DFT results

formula; space group; theory; lowest optical phonon frequency at Γ (imaginary shown as negative) [cm^-1]
hexagonal CuIn; P6/mmm; HSE; 51.70